Computed values

| Formula | Method | Shortest distance across [Å] | Interface dipole [eV] |
|---|---|---|---|
| MgBr2(0001) on top of Si(100), coincidence cell 4 | r²SCAN+rVV10 | 3.62 | -0.410 |
| Ti2GaN(10-10) on top of InGaO3(0001) | r²SCAN+rVV10 | 1.86 | -0.19 |